Formula & Symmetry & System & Theory & Mean isomer shift δ with respect to InSb [mm/s] \\
\hline
Cu6Hg3Sb4S12 & R3, No. 146 & Sb-121 Moessbauer spectrometry & r2SCAN & -3.40 \\